Fe3O2(SO4)2 (P-1) was studied in DFT (r2SCAN), where its unit cell volume equals 171.6 Å³, its number of atoms in the cell equals 15 and its volume per atom equals 11.44 Å³.
LaPtCuGe2 (P4/nmm) was studied in DFT (r2SCAN), where its unit cell volume (10 atoms) equals 189.4 Å³ and its volume per atom equals 18.94 Å³.
La2ZnBi4 (P-4m2) was studied in r2SCAN+rVV10, where its unit cell volume (7 atoms) equals 212.8 Å³.
UAl3C3 (P63/mmc) was studied in r2SCAN+rVV10, where its unit cell volume equals 174.3 Å³, its number of formula units Z equals 2 and its volume per atom equals 12.45 Å³.